Simulation summary

Task: estimate the r²SCAN+rVV10 result for C28H16Cu2FeN12 [P-1].
Answer: valence-band density-of-states effective mass 9.1 m0, valence-band effective DOS at 300 K 6.9e+20 cm^-3 and VB1–VB2 splitting 0.11 eV

Q: What does r²SCAN+rVV10 give for Hf₂TiS₆ [C2/m]?
A: The valence-band density-of-states effective mass is 2.8 m0, the valence-band effective DOS at 300 K is 1.2e+20 cm^-3 and the VB1–VB2 splitting is 0.00 eV.

Q: What does r²SCAN+rVV10 give for ZrGeSe₃S [Cmc2₁]?
A: The valence-band density-of-states effective mass is 0.67 m0, the valence-band effective DOS at 300 K is 1.4e+19 cm^-3 and the VB1–VB2 splitting is 0.53 eV.

Q: What does r²SCAN+rVV10 give for Nd(NH₂SO₃)₃·2H₂O [P1̄]?
A: The valence-band density-of-states effective mass is 13 m0, the valence-band effective DOS at 300 K is 1.2e+21 cm^-3 and the VB1–VB2 splitting is 0.01 eV.

Q: What does r²SCAN+U give for AuCrO₄ [P2₁/m]?
A: The valence-band density-of-states effective mass is 6.3 m0, the valence-band effective DOS at 300 K is 4e+20 cm^-3 and the energy offset ΔE to the next same-spin valence band is 0.00 eV.

Task: estimate the r²SCAN+rVV10 result for C₆H₁₀CdCl₄N₂ [P2₁/c].
Answer: valence-band density-of-states effective mass 1.4 m0, valence-band effective DOS at 300 K 4.2e+19 cm^-3 and VB1–VB2 splitting 0.13 eV

Task: estimate the r²SCAN+rVV10 result for Sc₂PuBr₆ [C2/m].
Answer: valence-band density-of-states effective mass 2.2 m0, valence-band effective DOS at 300 K 8e+19 cm^-3 and energy offset ΔE to the next same-spin valence band 0.17 eV

Task: estimate the r²SCAN+rVV10 result for C22H24N6O12Zn2 [P-1].
Answer: valence-band density-of-states effective mass 13 m0, valence-band effective DOS at 300 K 1.2e+21 cm^-3 and VB1–VB2 splitting 0.07 eV